Crystal & Symmetry & System & Functional & Remark & Result \\
\hline
Y$_2$Ni$_4$ZnSi$_3$ & P$\bar{4}$m2 & - & DFT (r2SCAN) & - & formation enthalpy -0.8 eV per atom \\
BaAu$_2$SnBi & P2$_1$/m & - & r2SCAN+rVV10 & - & hyperbolic window width 0.00 eV; mean interband ε″ (800–2500 nm) 35 \\
BaMn(SO4)2 & R-3 & - & r2SCAN+U & - & shortest S–O bond length 1.48 Å; shortest Mn–O bond length 2.19 Å; shortest Ba–O bond length 2.90 Å \\
C18H20MnN4O8 & P-1 & - & r2SCAN+rVV10 & - & vibrational free energy at 50 K 204 meV atom⁻¹; vibrational free energy at 100 K 202 meV atom⁻¹; vibrational free energy at 200 K 196 meV atom⁻¹; vibrational free energy at 298 K 187 meV atom⁻¹; vibrational free energy at 600 K 137 meV atom⁻¹; vibrational free energy at 1000 K 34 meV atom⁻¹ \\
HoIrGe$_2$ & Immm & - & DFT (r2SCAN) & - & rms displacement of Ho along the a axis at 298 K 0.081 Å; rms displacement u$_{rms}$ of Ho along [010] at T = 298 K 0.081 Å; root-mean-square displacement of holmium along the c axis at 298 K 0.083 Å; rms displacement of Ir along the a axis at 298 K 0.068 Å; rms displacement u$_{rms}$ of Ir along [010] at T = 298 K 0.059 Å; root-mean-square displacement of iridium along the c axis at 298 K 0.069 Å \\
silver tetrachloropalladate(II) & Cmce & holes & r2SCAN with spin–orbit coupling & The undoped crystal's own electrons and holes change the coefficient by 10 μV/K or more up to 10¹⁸ per cm³ at 900 K, and the second set's often at heavier doping and lower temperature too. Those values hang on the gap, and on giving electrons and holes the same relaxation time. r2SCAN usually makes a gap too narrow. HSE06 gives these bands a gap of 2.32 eV & (PF/τ)_max (300 K, abs(S) ≥ 100 μV/K) 17 ×10¹⁰ W/(m K² s) \\
Y$_6$AlTe$_2$ & P$\bar{6}$2m & - & r2SCAN+rVV10 & - & Y 4d projected DOS at the Fermi level (states/eV per Y atom) 0.95; Al 3p projected DOS at the Fermi level (states/eV per Al atom) 0.16; Te 5s projected DOS at the Fermi level (states/eV per Te atom) 0.012; Te 5p projected DOS at the Fermi level (states/eV per Te atom) 0.045 \\
Zr$_6$IrSn$_2$ & P$\bar{6}$2m & - & DFT (r2SCAN) & - & absorption cross section per unit volume of a small sphere in water from 400 to 700 nm 16 μm²/μm³; absorption cross section per unit volume of a small sphere in water from 700 to 1350 nm 5.1 μm²/μm³ \\
TiSn$_3$SSe$_7$ & Pm & antimony substituting for selenium (SbSe) (site 3 of 7), 1 in 14 & r2SCAN+D3(BJ) & - & theoretical occupied-unoccupied gap 0.000 eV \\
C$_9$H$_{18}$N$_2$O$_4$ & P2$_1$ & - & r2SCAN+rVV10 & - & electron effective mass along a 2.0 m_0; effective electron mass in the b direction 6.7 m_0 \\
Nb$_2$TiMo$_3$ & Cmm2 & - & PBEsol+DMFT & - & largest long-lived d-shell local moment in the paramagnetic state 0.239 μB; instantaneous d-shell moment (maximum over sites) 1.758 μB; m*/m$_{band}$ 1.148 \\
Pt$_7$Al & Fm$\bar{3}$m & - & DFT (LDA) & doubtful & electronic density of states near the Fermi level (within about 0.2 eV) 1.117 states/eV per atom \\
Bi$_2$In$_4$S$_9$ & P$\bar{3}$c1 & - & DFT (r2SCAN) & - & zz component of the Bi electric-field-gradient tensor in its principal axis system 3.91 ×10²¹ V/m²; η of the EFG at Bi 0.00; magnitude of C$_Q$(Bi) 39.9 MHz; max. NQR freq. (Bi) 6.65 MHz \\
SrPbTe$_2$ & R$\bar{3}$m & - & r2SCAN+rVV10 & - & convex hull distance ΔE$_{hull}$ 27 meV atom⁻¹; cohesive energy 3.75 eV per atom; mass density 6.37 g/cm³; formation energy per atom including spin-orbit coupling -1.183 eV per atom \\
Cs$_4$CdNi$_3$F$_{12}$ & R$\bar{3}$m & - & r2SCAN+U & - & effective mass of electrons 10.00 m_0 \\
InGeTe$_3$ & P$\bar{3}$1m & bromine substituting for tellurium (BrTe) & DD-RSH-CAM & further charges may be stable & (+1/-1) transition level above the valence band 1.03 eV; (+1/-1) transition level below the conduction band 0.09 eV \\
Fe$_3$Se & Cmcm & - & r2SCAN+rVV10 & - & volume per atom 14 Å3/atom \\
cubic yttrium sesquioxide & - & fluorine-nitrogen pair (FO–NO) & hybrid DFT (HSE06) & - & (+3/+1) transition level above the valence band 1.49 eV; (+3/+1) transition level below the conduction band 4.16 eV; (+1/0) donor level above the valence band 2.12 eV; donor ionization energy (+1/0) 3.54 eV; (0/-2) transition level above the valence band 5.36 eV; (0/-2) transition level below the conduction band 0.30 eV \\
Hf2RuSi2 & P4/mbm & - & DFT (r2SCAN) & - & volume per atom 16 Å3/atom \\
dialuminum triselenide & Cc & silicon substituting for aluminum (SiAl), site 4a at 0 0.08 0 & r2SCAN+rVV10 with HSE06 band edges & - & no-phonon line energy for hole trapping by the defect in charge state -1 1.79 eV; Franck–Condon shift for hole capture at charge -1 0.95 eV; ⟨ħω⟩ (h⁺ capture, initial q = -1) 24 meV; Huang–Rhys factor S (lower bound, hole capture, q = -1) 39.0; classical barrier for nonradiative hole capture in charge state -1 0.18 eV; emission maximum assuming radiative hole capture by a center of charge -1 0.84 eV \\
TmCuW$_2$O$_8$ & P2/c & - & hybrid DFT (HSE06) & 4f levels left out & theoretical VBM–CBM gap 2.4 eV \\
Ti(10$\bar{1}$1)/InN(10$\bar{1}$0) & - & - & r2SCAN+rVV10 & - & shortest interfacial contact distance 1.89 Å; dipole potential step across the interface -0.377 eV \\
Li4Nb3V3Sb2O16 & Cm & - & r2SCAN+U & - & volume per atom 12 Å3/atom \\
inverse spinel magnesium orthostannate & Imma & native magnesium interstitial (Mg$_\text{i}$), in the growth that favours it most & r2SCAN with HSE06 band edges & further charges may be stable & ΔE$_f$(q = +2) with the Fermi energy at the VBM -3.30 eV \\
Au$_3$Sb & I4/mmm & - & r2SCAN+rVV10 & - & electronic density of states near the Fermi level (within about 0.2 eV) 0.366 states/eV per atom; Fermi velocity averaged over the Fermi surface 8.401 10⁵ m/s \\
niobium(IV) oxide & I4$_1$/a & holes & HSE06 with spin–orbit coupling & - & S at carrier concentration 1e+18 cm⁻³ and T = 900 K 389 μV/K; S at carrier concentration 1e+19 cm⁻³ and T = 900 K 635 μV/K; S at carrier concentration 1e+20 cm⁻³ and T = 900 K 444 μV/K; S at carrier concentration 1e+21 cm⁻³ and T = 900 K 247 μV/K \\
Sr$_2$NbN$_3$ & C2/c & - & DFT (r2SCAN) & - & hole eff. mass (8° from [10$\bar{1}$]) 0.30 m_0; b-axis hole mass m$_h$,b 1.7 m_0; hole eff. mass (28° from [101]) 2.1 m_0 \\
Au$_2$NbAl & P4/mmm & - & DFT (r2SCAN) & - & stiffness matrix element C$_{11}$ 225 GPa; stiffness matrix element C$_{12}$ 135 GPa; stiffness matrix element C$_{13}$ 152 GPa; stiffness matrix element C$_{33}$ 201 GPa; stiffness matrix element C$_{44}$ 86.3 GPa; stiffness matrix element C$_{66}$ 60.4 GPa \\
NiRuPt$_2$ & Pmmm & - & DFT (r2SCAN) & - & magnitude of C$_Q$(Ru) 21.4 MHz; max. NQR freq. (Ru) 6.29 MHz \\
Co$_3$ZnAl$_2$ & P4/mmm & - & hybrid DFT (HSE06) & - & volume per atom 11 Å3/atom \\
NaTa0.5Sb0.5O3/PbTiO3 on CaZr0.5Ge0.5O3(001) & - & - & a dielectric-dependent hybrid with spin–orbit coupling & - & valence band lineup (NaTa$_{0.5}$Sb$_{0.5}$O$_3$ measured from PbTiO$_3$) -1.99 eV; theoretical band gap of NaTa$_{0.5}$Sb$_{0.5}$O$_3$ 5.50 eV; theoretical band gap of PbTiO$_3$ 2.32 eV \\
glassy La$_2$O$_3$-doped SiO$_2$ (17 mol% La$_2$O$_3$) & - & - & DFT (r2SCAN) & a learned potential made the glass & ΔE$_f$ -3.153 eV per atom \\